{"formula": "Tl2SiTe3", "sg": "P-1, triclinic", "case": "temperature: 600, bands: hse06, carriers: electrons, doping: 19", "xc": "strained cells' levels (r2SCAN, without spin-orbit coupling)", "deformation potential constant E1 for electrons [eV]": 0.9}
{"formula": "Ba2Ag3Ga", "sg": "Imm2, orthorhombic", "xc": "r2SCAN+rVV10", "rigidity modulus [GPa]": 13, "tensile modulus [GPa]": 35}
{"formula": "Y2MgZn2", "sg": "P4/mbm", "xc": "r²SCAN", "remark": "metallic, and in good metals electrons carry most of the heat", "B/G ratio": 1.93, "speed of sound (longitudinal) [km s⁻¹]": 4.66, "transverse sound velocity [km s⁻¹]": 2.58, "average sound velocity [km s⁻¹]": 2.87, "Debye temperature θD [K]": 299, "lower limit of lattice thermal conductivity [W/m-K]": 0.67}
{"formula": "TiV2Mo5", "sg": "I4/mmm", "xc": "r²SCAN", "average net Bader charge per Ti atom [e]": 1.13, "average net Bader charge per V atom [e]": 0.65, "average net Bader charge per Mo atom [e]": -0.49}
{"formula": "LiTi4N5", "sg": "I4/m, tetragonal", "xc": "r²SCAN", "formation enthalpy [eV per atom]": -1.79}
{"formula": "K3HfS3", "sg": "C2/m, monoclinic", "xc": "r2SCAN+rVV10 shifted to the HSE06 gap", "n(589 nm) at 13° from the a axis": 1.22, "nb(589 nm)": 2.04, "index of refraction at 589 nm for light polarized 24° from the c-axis": 2.40}
{"formula": "CaY2S4", "sg": "Pnma, orthorhombic", "case": "terbium incorporated on the calcium sublattice (TbCa)", "xc": "r2SCAN with HSE06 band edges", "remark": "further charges may be stable; 4f levels left out", "trap level Et − Ev (0/+) [eV]": 2.43, "donor ionization energy (0/+) [eV]": 0.03}
{"formula": "hexagonal NbB2", "xc": "r²SCAN", "mean linear CTE at 300 K [ppm/°C]": 6.4, "mean CLTE, 300 K to 1000 K [ppm/°C]": 8.1, "fully quasi-harmonic thermal expansion coefficient at 300 K [ppm/°C]": 6.6, "electronic contribution to the CTE [ppm/°C]": 0.1, "Grüneisen parameter γ at 300 K": 1.84, "thermal pressure slope αV·KT at 300 K [MPa/K]": 5.5, "measured": "linear thermal expansion coefficient = 8 10⁻⁶/K (300 to 1300 K)"}
{"formula": "h-BN", "case": "vacancy on the boron sublattice (VB)", "xc": "HSE", "trap level Et − Ev (0/+) [eV]": 1.55, "donor ionization energy (0/+) [eV]": 3.96, "acceptor ionization energy (−/0) [eV]": 1.59, "trap depth Ec − Et (−/0) [eV]": 3.93, "trap level Et − Ev (2−/−) [eV]": 4.08, "trap depth Ec − Et (2−/−) [eV]": 1.44}
{"formula": "TiP2", "sg": "I4/mcm, tetragonal", "xc": "r²SCAN", "intensity reflection coefficient at 450 nm [%]": 47, "intensity reflection coefficient at 550 nm [%]": 50, "intensity reflection coefficient at 633 nm [%]": 48, "intensity reflection coefficient at 650 nm [%]": 48}
{"formula": "Bi2NiO5", "sg": "P21/c, monoclinic", "xc": "r2SCAN+U+rVV10", "maximum atomic magnetic moment μ_max [μB]": 1.66, "spontaneous magnetization [T]": 0.00, "energetic preference for ferromagnetism over the lowest-lying alternative ordering [meV per magnetic atom]": -33}
{"formula": "Y8Sn5P", "sg": "I-4, tetragonal", "xc": "r²SCAN", "net magnetization [μB/atom]": 0.06}